Computed values

| crystal | space group | system | theory | result |
|---|---|---|---|---|
| Li2GeTeO6 | R3, rhombohedral | - | DFT-r2SCAN | in-plane (ab) hole effective mass 7.6 m0; hole mass parallel to the c-axis 4.4 m0 |
| CsPbCO3F | P-6m2, hexagonal | holes | HSE06 + SOC | (PF/τ)_max (300 K) 9.3 ×10¹⁰ W/(m K² s); (PF/τ)_max (600 K) 26 ×10¹⁰ W/(m K² s); (PF/τ)_max (900 K) 40 ×10¹⁰ W/(m K² s) |
| SrMo3O14P2 | P21/m, monoclinic | - | r2SCAN+U shifted to the HSE06 gap | computed absorption onset relative to the band gap 0.34 eV; photon energy hν at the 10 per micron onset of direct absorption 3.51 eV; direct-transition absorption coefficient α(589 nm) 0.00 per μm; limiting efficiency of a 0.5-micrometre-thick solar cell based on the direct absorption spectrum 8.0 % |
| C28H34Cl4Cu2N4O2 | P1, triclinic | - | r2SCAN+rVV10 | valence-band separation E_v1 − E_v2 within the VBM spin channel 0.31 eV; energy separation between the spin-up and spin-down valence-band maxima 0.03 eV |